Simulation summary

| crystal | space group | case | functional | result |
|---|---|---|---|---|
| La5Pd6In11 | Cmmm | - | r2SCAN | convex hull distance ΔE_hull 0.0 meV per atom; cohesive energy per atom 3.99 eV atom⁻¹; electronic density of states at the Fermi level N(E_F) 0.34 per eV per atom; Sommerfeld parameter γ from the bare DOS at E_F 17.6 mJ/(mol K²); volumetric mass density 8.30 g cm⁻³ |
| Y3Rh | Cmcm | - | r2SCAN | convex hull distance ΔE_hull 37 meV per atom; cohesive energy per atom 4.93 eV atom⁻¹; electronic density of states at the Fermi level N(E_F) 1.00 per eV per atom; Sommerfeld parameter γ from the bare DOS at E_F 9.40 mJ/(mol K²); volumetric mass density 5.61 g cm⁻³ |
| CoNiCu3 | Cm | - | PBEsol+DMFT | Sommerfeld parameter γ 37.225 mJ/(mol K²) |
| Al5P3As2 | I-4m2 | - | PBEsol | lowest q = 0 optical phonon frequency ν_opt (minus sign if imaginary) 76.71 cm^-1; average electronic part of the relative permittivity 8.794; average linear thermal expansion coefficient at 300 K 2.673 ppm/°C; thermodynamic Grüneisen parameter γ_th at 300 K 0.393; isobaric heat capacity at 300 K 212.5 J/(mol K); standard entropy at 298.15 K 245.6 J/(mol K) |
| Ca4Ag3Au | Pmm2 | - | r2SCAN | convex hull distance ΔE_hull 1 meV per atom; cohesive energy per atom 2.99 eV atom⁻¹; electronic density of states at the Fermi level N(E_F) 0.62 per eV per atom; Sommerfeld parameter γ from the bare DOS at E_F 11.68 mJ/(mol K²); volumetric mass density 5.37 g cm⁻³; energy of formation including the spin-orbit interaction -0.447 eV atom⁻¹ |
| La4Pt7 | C222 | - | r2SCAN | convex hull distance ΔE_hull 2 meV per atom; cohesive energy per atom 6.23 eV atom⁻¹; electronic density of states at the Fermi level N(E_F) 0.53 per eV per atom; Sommerfeld parameter γ from the bare DOS at E_F 13.8 mJ/(mol K²); volumetric mass density 12.88 g cm⁻³; energy of formation including the spin-orbit interaction -1.136 eV atom⁻¹ |
| Fe5Pt4Au | P4/mmm | - | r2SCAN | convex hull distance ΔE_hull 28 meV per atom; cohesive energy per atom 5.20 eV atom⁻¹; electronic density of states at the Fermi level N(E_F) 0.63 per eV per atom; Sommerfeld parameter γ from the bare DOS at E_F 14.8 mJ/(mol K²); volumetric mass density 14.79 g cm⁻³; energy of formation including the spin-orbit interaction -0.247 eV atom⁻¹ |
| BaYNiSe3 | Cmcm | - | r2SCAN+rVV10 | convex hull distance ΔE_hull 50 meV per atom; cohesive energy per atom 5.03 eV atom⁻¹; electronic density of states at the Fermi level N(E_F) 0.22 per eV per atom; Sommerfeld parameter γ from the bare DOS at E_F 3.12 mJ/(mol K²); volumetric mass density 5.73 g cm⁻³ |
| Ca15Sc(BO3)(SeO3)15 | P1 | - | a learned potential, harmonic, at constant volume, without any electrons' part, on a structure that the potential relaxed and DFT didn't | constant-volume heat capacity C_V at 298 K (MLIP, harmonic approximation) 1512 J/(mol K) |
| AlB2-type YB2 | P6/mmm | - | r2SCAN | heat capacity C_v at 50 K 4.5 J/(mol K); heat capacity C_v at 100 K 17.1 J/(mol K); heat capacity C_v at 200 K 39.9 J/(mol K); heat capacity C_v at 298 K 53.7 J/(mol K); heat capacity C_v at 600 K 68.4 J/(mol K); heat capacity C_v at 1000 K 72.3 J/(mol K) |
| Ag2CrSe2F | Pmmn | - | r2SCAN | convex hull distance ΔE_hull 224 meV per atom; cohesive energy per atom 3.29 eV atom⁻¹; electronic density of states at the Fermi level N(E_F) 0.018 per eV per atom; Sommerfeld parameter γ from the bare DOS at E_F 0.24 mJ/(mol K²); volumetric mass density 6.70 g cm⁻³ |
| NbCoP | Pnma | - | PBEsol+DMFT | Sommerfeld parameter γ 6.822 mJ/(mol K²) |
| SnGe3Te4 | Pmmm | - | r2SCAN+rVV10 | convex hull distance ΔE_hull 53 meV per atom; cohesive energy per atom 3.28 eV atom⁻¹; electronic density of states at the Fermi level N(E_F) 0.012 per eV per atom; Sommerfeld parameter γ from the bare DOS at E_F 0.24 mJ/(mol K²); volumetric mass density 6.37 g cm⁻³; energy of formation including the spin-orbit interaction -0.061 eV atom⁻¹ |
| pyrite-type PtSb2 | Pa-3 | element: Sb | r2SCAN+rVV10, harmonic | ratio of the frequencies just above and just below the lowest phonon gap in r2SCAN (1 for a gapless spectrum) 1; zero-point energy (r2SCAN) 26.7 meV per atom; r2SCAN vibrational entropy at 298 K 108.6 J/(mol K); r2SCAN Sb-projected mean phonon frequency ⟨ω⟩ 152 cm^-1; ⟨F⟩_Sb (r²SCAN) 180 N/m; square root of the one-axis MSD of antimony atoms at 0 K calculated with the r²SCAN functional 0.0325 angstrom |
| FeTi2O2(PO4)2 | P21/c | - | r2SCAN+U | vibrational entropy at 50 K 12 J/(mol K); vibrational entropy at 100 K 52 J/(mol K); vibrational entropy at 200 K 150 J/(mol K); vibrational entropy at 298 K 238 J/(mol K); vibrational entropy at 600 K 442 J/(mol K); vibrational entropy at 1000 K 616 J/(mol K) |
| ZnAlON | Pca21 | - | r2SCAN | vibrational entropy at 50 K 4.8 J/(mol K); vibrational entropy at 100 K 17.6 J/(mol K); vibrational entropy at 200 K 44.4 J/(mol K); vibrational entropy at 298 K 69.2 J/(mol K); vibrational entropy at 600 K 125.6 J/(mol K); vibrational entropy at 1000 K 173.2 J/(mol K) |